Calculations on Zr2Au (I4/mmm) with GGA-PBEsol yield a volume of the unit cell (Z = 2) of 123.0 Å³ and a volume per atom of 20.50 Å³.
Calculations on tetragonal AgO with LAK yield a volume of the unit cell of 456.7 Å³, a number of atoms in the cell of 32 and a volume per atom of 14.27 Å³.